{"compound": "Co2Ni", "space_group": "I41/amd", "method": "PBEsol+SOC", "net magnetic moment [μB per formula unit]": 3.85}
{"compound": "monoclinic CsRbNiI4", "space_group": "P21/m", "method": "r2SCAN+U+rVV10", "net magnetic moment [μB per formula unit]": 0.00}
{"compound": "hexagonal CeFe2Zn3", "space_group": "P6/mmm", "method": "PBEsol+SOC", "remark": "doubtful", "net magnetic moment [μB per formula unit]": 0.00}
{"compound": "trigonal MnNi3Ga2", "space_group": "P-3m1", "method": "LDA (VWN)", "remark": "other calculations of this phase find no net moment", "net magnetic moment [μB per formula unit]": 3.83}
{"compound": "monoclinic Tl3LuCd4Zn6Mn2Sc2S18", "space_group": "P2/m", "method": "r2SCAN", "net magnetic moment [μB per formula unit]": 0.00}
{"compound": "triclinic Mg16Nb31VO96", "space_group": "P1", "method": "r2SCAN", "net magnetic moment [μB per formula unit]": 0.00}
{"compound": "tetragonal NaAlTe2", "space_group": "I4/mcm", "method": "PBE", "net magnetic moment [μB per formula unit]": 0.00}
{"compound": "orthorhombic RbCu2TaSe4", "space_group": "Ama2", "method": "r2SCAN+rVV10", "net magnetic moment [μB per formula unit]": 0.00}
{"compound": "cubic TaRhSn", "space_group": "F-43m", "method": "r2SCAN", "net magnetic moment [μB per formula unit]": 0.00}
{"compound": "orthorhombic MgNiFeO4", "space_group": "Imma", "method": "r2SCAN+U", "net magnetic moment [μB per formula unit]": 0.00}
{"compound": "orthorhombic GdRhPb2", "space_group": "Cmcm", "method": "r2SCAN", "net magnetic moment [μB per formula unit]": 0.00}
{"compound": "LaNiO3", "space_group": "R-3c", "method": "r2SCAN", "net magnetic moment [μB per formula unit]": 1.0}